r²SCAN predicts that the (10-2) surface of RbPO3 (P21/c) has a specific surface energy of 0.26 J m-2. GGA-PBEsol predicts that the (101) surface of AuCuIn4 (P4/mmm) (7.4 Å film) has a specific surface energy of 0.73 J m-2. r²SCAN+rVV10 gives the Hg3Te2Se(130) surface (Imm2) (terminated by half a layer of Hg, with Te2Se beneath) a specific surface energy of 0.23 J m-2. r²SCAN+rVV10 gives the cadmium metagermanate ilmenite(2-1-13) surface a specific surface energy of 1.24 J m-2. PET-OMat-S (machine-learned potential) predicts that the Sc2Mn2CSi2(100) surface (I4/mmm) (slab thickness = 9.4 Å) has a specific surface energy of 1.61 J m-2. HSE predicts that the Nb3Al2(100) surface (P4/mbm) (slab thickness = 7.0 Å) (remark: doubtful: it includes the strain energy of another functional's geometry) has a specific surface energy of 2.74 J m-2. GGA-PBEsol predicts that the CaAuIn2(001) surface (Cmcm) (slab thickness = 11.3 Å) has a specific surface energy of 1.04 J m-2. GGA-PBEsol predicts that the Ti2ReSi(211) surface (Ama2) has a specific surface energy of 2.40 J m-2. r²SCAN+U predicts that the MgInO2(0001) surface (R-3m) (remark: perhaps lowered by a distortion) has a specific surface energy of 0.10 J m-2. r²SCAN predicts that the YTiGe(001) surface (I4/mmm) (Y-terminated, with Ge beneath) has a specific surface energy of 0.91 J m-2. r²SCAN+rVV10 predicts that the Ti3C2S(0001) surface (P6_3/mmc) has a specific surface energy of 1.77 J m-2. r²SCAN gives the Ti3TaN2(011) surface (Cmcm) a specific surface energy of 2.51 J m-2. r²SCAN+rVV10 gives the KF·2H2O(010) surface (Pmc2_1) (FH2-terminated, with H beneath) a specific surface energy of 0.39 J m-2. r²SCAN predicts that the titanium(IV) oxide(112) surface (P4_2/n) (remark: perhaps lowered by a distortion) has a specific surface energy of 0.83 J m-2. Measurements on TiO2 (rutile, P42/mnm) find a mean surface energy of 2.2 J/m² (surface enthalpy). r²SCAN gives the Cu2ZnGeSeS3(001) surface (Cm) (remark: may be polar) a specific surface energy of 1.07 J m-2. r²SCAN gives the Ru4Ge3(321) surface (I-43d) (remark: perhaps lowered by a distortion) a specific surface energy of 1.08 J m-2.